C15H9BrMnN3O3 [P-1]
functional: r2SCAN+rVV10
formation energy relative to the convex hull: 251 meV per atom
cohesive energy Ec: 5.37 eV per atom
D_calc: 1.90 g/cm^3

BeHg3Te4 [I-42m]
functional: r2SCAN+rVV10
formation energy relative to the convex hull: 14 meV per atom
cohesive energy Ec: 2.24 eV per atom
D_calc: 7.50 g/cm^3
formation energy per atom including spin-orbit coupling: -0.233 eV per atom